## chromium oxide Cr2O in P-3m1
PBEsol+DMFT results
remark: not the ground state
electronic specific heat coefficient C_el/T: 20.304 mJ/(mol K²)

## ruthenium silicide Ru3Si in Fm-3m, at the lattice parameters of Fe3Si
PBEsol+DMFT results
electronic specific heat coefficient C_el/T: 18.104 mJ/(mol K²)